DFT results

Within r2SCAN, Zr<sub>3</sub>ScN (Pm-3m, #221) is found to have a magnetic moment per formula unit of 0.00 μB. Within r2SCAN, Pd<sub>2</sub>KTe<sub>3</sub> (R-3m, #166) is found to have a magnetic moment per formula unit of 0.00 μB. Within HSE06, Li<sub>2</sub>CO<sub>3</sub> (Cm, #8) is found to have a magnetic moment per formula unit of 0.00 μB. Within r2SCAN+rVV10, Sc<sub>3</sub>Cs<sub>2</sub>O<sub>2</sub>N<sub>2</sub> (P2<sub>1</sub>/m, #11) is found to have a magnetic moment per formula unit of 0.00 μB. Within r2SCAN+rVV10, TiAl<sub>2</sub>S<sub>4</sub> (P4<sub>1</sub>22, #91) is found to have a magnetic moment per formula unit of 0.00 μB. Within r2SCAN+rVV10, PaLi<sub>2</sub>Te<sub>3</sub> (C2/m, #12) is found to have a magnetic moment per formula unit of 0.00 μB. Bi<sub>4</sub>Pd<sub>3</sub>Ce<sub>3</sub> (I-43d, #220) was studied in BEEF-vdW, where its magnetic moment per formula unit equals 0.00 μB. Nb2Fe3Pt3 (Pmmm) was studied in PBEsol (remark: another spin order may be lower), where its magnetic moment per formula unit equals 3.55 μB. NiCoMo<sub>4</sub> (R-3m, #166) was studied in LDA (remark: doubtful), where its magnetic moment per formula unit equals 0.00 μB. Ni<sub>2</sub>Pd<sub>2</sub>Co<sub>3</sub>Mn (P-4m2, #115) was studied in PBEsol (remark: another spin order may be lower), where its magnetic moment per formula unit equals 10.79 μB. CrBa<sub>3</sub>SbO<sub>3</sub> (P6<sub>3</sub>/m, #176) was studied in r2SCAN+rVV10, where its magnetic moment per formula unit equals 0.00 μB. Mn<sub>2</sub>CsP<sub>2</sub> (I4/mmm, #139) was studied in r2SCAN (remark: other calculations of this phase find no net moment), where its magnetic moment per formula unit equals 4.25 μB. Co<sub>4</sub>Ir<sub>6</sub>RuMo (P-1, #2) was studied in PBEsol+SOC (remark: another spin order may be lower), where its magnetic moment per formula unit equals 3.13 μB. Ir2SiS3 (Pc) was studied in r2SCAN+rVV10, where its magnetic moment per formula unit equals 0.00 μB. Within rVV10+U, C6H23N3NiO7Se (P-1) (remark: another spin order may be lower) is found to have a magnetic moment per formula unit of 2.00 μB. PdMnTe2Se2 (P2/m) was studied in PBEsol (remark: another spin order may be lower), where its magnetic moment per formula unit equals 2.41 μB. Within PBEsol, Mg<sub>4</sub>Bi<sub>2</sub>O<sub>9</sub> (P-3c1, #165) is found to have a magnetic moment per formula unit of 0.00 μB. Within PBEsol, La<sub>4</sub>SbTe<sub>2</sub> (I-42d, #122) is found to have a magnetic moment per formula unit of 0.00 μB. Within PBEsol, CoCr<sub>8</sub> (I4/mmm, #139) (remark: other calculations of this phase find no net moment) is found to have a magnetic moment per formula unit of 2.27 μB. Within r2SCAN, YNb4Fe6Be2 (P6/mmm) is found to have a magnetic moment per formula unit of 10.36 μB. Within r2SCAN, HfAl<sub>2</sub>O<sub>5</sub> (Cmcm, #63) is found to have a magnetic moment per formula unit of 0.00 μB. Within r2SCAN, Sn<sub>2</sub>RuSc<sub>3</sub>Y<sub>2</sub> (P4/mmm, #123) (remark: the magnetic order is undecided) is found to have a magnetic moment per formula unit of 0.00 μB. Within r2SCAN, IrRbTe<sub>2</sub> (R-3m, #166) is found to have a magnetic moment per formula unit of 0.00 μB. Within SCAN, FeCuOS (P4/nmm, #129) (remark: another spin order may be lower) is found to have a magnetic moment per formula unit of 4.64 μB. Al<sub>2</sub>MgS<sub>4</sub> (I-4, #82) was studied in r2SCAN+rVV10, where its magnetic moment per formula unit equals 0.00 μB. Within r2SCAN, Mo<sub>3</sub>VHfScC<sub>6</sub> (P-6c2, #188) is found to have a magnetic moment per formula unit of 0.00 μB. GaLiI<sub>4</sub> (P2<sub>1</sub>/c, #14) was studied in HSE06+D3, where its magnetic moment per formula unit equals 0.00 μB. Within r2SCAN+rVV10, Zn<sub>3</sub>HgTe<sub>4</sub> (P-43m, #215) is found to have a magnetic moment per formula unit of 0.00 μB. BSb (P63mc) was studied in r2SCAN, where its magnetic moment per formula unit equals 0.00 μB. Within r2SCAN, cubic antiperovskite Ca<sub>3</sub>PN is found to have a magnetic moment per formula unit of 0.00 μB. CuAg<sub>2</sub>AsSe<sub>4</sub> (I-4, #82) was studied in HSE06, where its magnetic moment per formula unit equals 0.00 μB. Fe4Ti2O9 (P-1) was studied in r2SCAN+U, where its magnetic moment per formula unit equals 8.00 μB.